- Li2AgSb (F-43m), gap: HSE06, wavelength: 365, period: 100, width: 30, height: 150: an index that was given by hand (remark: with an index that was given by hand) 365 nm extinction ratio as a wire-grid polarizer 63.1 dB, 365 nm transmittance as a wire-grid polarizer 58 %, film refractive index at 365 nm 3.95, thin-film extinction coefficient (k) at λ = 365 nm 2.47
- AgGaTe3 (C2/c): HSE06 hybrid DFT computed energy band gap 0.39 eV
- ZrNiGe (Pnma), (101) surface: r2SCAN meta-GGA (remark: on (101), next to Ni and Zr) r²SCAN co-adsorption energy of adjacent H2 fragments -2.04 eV
- (010)-oriented CaMgB14 surface (Imma), terminated by B over B and 3 B, from the bulk band edges: r2SCAN meta-GGA surface ionization potential (IP) 4.86 eV
- BiGaAlSe4 (P4/nnc): r2SCAN+rVV10 Al–Se nearest-neighbor distance 2.41 Å, Ga–Se nearest-neighbor distance 2.42 Å, Bi–Se nearest-neighbor distance 2.96 Å
- Ni5Cu6 (C2/m): r2SCAN with spin–orbit coupling spin-only saturation magnetization μ₀M_s 0.19 T
- Sc3Co2ZnIn3 (P-6): r2SCAN meta-GGA electron occupation of the 3d subshell per scandium atom 1.9, Sc 3d-band center vs. EF (occupied states) -1.62 eV, electron occupation of the 3d subshell per cobalt atom 7.9, Co 3d-band center vs. EF (occupied states) -1.57 eV, electron occupation of the 3d subshell per zinc atom 9.9, Zn 3d-band center vs. EF (occupied states) -7.35 eV
- ordered In0.5Al0.5P0.25As0.75 (Cm): PET-OMat-S+D3(BJ) (machine-learned potential) softest optical mode frequency at q = 0 (negative if unstable) 42.22 cm-1